[DFT (r2SCAN)] K2 O6 Sn1 Te1 [R3]: field gradient Vzz (Sn) = 4.37 ×10²¹ V/m², field gradient's asymmetry (Sn) = 0.00, field gradient Vzz (Te) = 1.09 ×10²¹ V/m², field gradient's asymmetry (Te) = 0.00
[PET-MAD-S 1.6 (machine-learned potential)] Ag1 In1 Zn1 [P3m1]: elastic constant C11 = 65.57 GPa, elastic constant C12 = 59.80 GPa, elastic constant C13 = 52.10 GPa, elastic constant C33 = 115.0 GPa, elastic constant C44 = 19.87 GPa
[DFT (r2SCAN)] Au1 La1 Mg1 Zn2 [Imm2]: shear modulus = 21.2 GPa, Young's modulus = 57.8 GPa, Poisson ratio = 0.36, density = 7.64 g/cm³, hydrostatic bulk modulus = 70.4 GPa, universal anisotropy index = 2.0
[r2SCAN+rVV10] C8H5F3N2O [P-1]: electron mass (at 12° from [110]) = 3.3 m_e, electron mass (at 17° from the normal to the ab plane) = 18 m_e, electron mass (at 12° from [1−10]) = 42 m_e
[r2SCAN+U] CoMnAlO4 [P4122]: rms displacement at 298 K (O, c) = 0.071 Å, rms displacement at 298 K (O, perpendicular to c) = 0.067 Å
[BLYP] D022 TaPd3, -0.5% biaxial strain parallel to (110): density of states within about 0.2 eV of the Fermi level = 0.392 states/eV per atom, mean Fermi velocity = 5.134 10⁵ m/s
[hybrid DFT (HSE06)] N2 O1 Zr2 [Pnma]: computed band gap = 0.73 eV
[DFT (r2SCAN)] La1 Pd1 Sn3 [Pmn2_1]: states at the Fermi level = 0.25 per eV per atom
[DFT (r2SCAN)] Ga1 Ge2 V5 [I4/mcm]: shear modulus = 102 GPa, Young's modulus = 246 GPa, Poisson ratio = 0.21, density = 7.00 g/cm³, hydrostatic bulk modulus = 140 GPa, universal anisotropy index = 0.11
[DFT (r2SCAN)] Co1 Fe6 Pt5 [Immm]: formation energy = -0.28 eV/atom
[r2SCAN+rVV10] melt-quenched amorphous Si-Na-O (cation ratio Si:Na = 75:25) (remark: a learned potential made the glass): harmonic heat capacity (500 K) = 0.996 J/(g K), harmonic heat capacity (600 K) = 1.06 J/(g K)
[r2SCAN+rVV10] La1 Mg8 Sb6 [R-3]: mean Bader charge (La) = 1.51 e, mean Bader charge (Mg) = 1.54 e, mean Bader charge (Sb) = -2.30 e
[HSE06+SOC] Ba2 H6 Ru1 [Fm-3m], mobile holes (h⁺) (remark: The holes are so heavy that they may hop rather than move in bands, which the calculation assumes): Seebeck coefficient at 600 K (doping 1e+18 per cm³) = 837 μV/K, Seebeck coefficient at 600 K (doping 1e+19 per cm³) = 638 μV/K, Seebeck coefficient at 600 K (doping 1e+20 per cm³) = 441 μV/K, Seebeck coefficient at 600 K (doping 1e+21 per cm³) = 249 μV/K
[rev-vdW-DF2] YAlO3 [Pnma]: bulk modulus = 198 GPa; vs experiment: bulk modulus 192 GPa
[DFT (r2SCAN)] As7 Ca8 F8 Ge1 Mg8 O32(201) [C2] (remark: perhaps lowered by a distortion): surface energy = 0.71 J/m2
[DFT (r2SCAN)] Ag3Sn2Ge3P6 [I-43m], (110) surface, ending in half a plane of Ag over Ge2P3, from the bulk band edges: surface electron affinity = 4.67 eV
[DFT (r2SCAN)] Ga1 Ge1 La1 Ni2 [P4/nmm]: mean Bader charge (La) = 1.53 e, mean Bader charge (Ni) = -0.49 e, mean Bader charge (Ga) = -0.09 e, mean Bader charge (Ge) = -0.45 e
[MGGAC] Cl6 Li1 Os1 [R-3m], at 1 gigapascals (remark: doubtful: the cells may be in different spin or electronic states, so their differences needn't come from the stated change): net magnetic moment = 0.38 μB/atom
[DFT (r2SCAN)] F2 Li1 O2 V1 [P2_1/c]: distance to the next valence band = 0.00 eV
[r2SCAN+rVV10] melt-quenched amorphous gallium-arsenic-tellurium (30 at.% Ga, 6 at.% As and 64 at.% Te) (remark: a learned potential made the glass): harmonic heat capacity (500 K) = 0.230 J/(g K), harmonic heat capacity (600 K) = 0.231 J/(g K)
[DFT (r2SCAN)] Ag2 Mg1 S4 Ti1 [I-4]: rms displacement at 298 K (S, c) = 0.144 Å, rms displacement at 298 K (S, perpendicular to c) = 0.135 Å
[r2SCAN+U+rVV10] Br6 Mn1 Rb4 [R-3c], 300 K: lattice thermal conductivity (a) = 0.39 W/(m K), lattice thermal conductivity (b) = 0.39 W/(m K), lattice thermal conductivity (c) = 0.53 W/(m K)
[DFT (r2SCAN)] PtSi3P2 [P1]: elastic constant (C11) = 208 GPa, elastic constant (C12) = 79.2 GPa, elastic constant (C13) = 99.8 GPa, elastic constant (C22) = 280 GPa, elastic constant (C23) = 62.7 GPa, elastic constant (C33) = 235 GPa
[DFT (r2SCAN)] Cu2 P2 Th1 [P-3m1]: mean on site force constant (Th) = 177 N/m, mean on site force constant (Cu) = 61 N/m, mean on site force constant (P) = 151 N/m